Simulation summary

Compound	Symmetry	System	Functional	Remark	Surface energy σ [J m-2]
gallium dibromide (GaBr2)	#52	(001)-oriented surface, terminated by 2 Br over GaBr2	r²SCAN+rVV10	-	0.13
ZrCo4Ge6	#121	(001)-oriented surface, 12.8 Å film	N12	doubtful: it includes the strain energy of another functional's geometry	1.51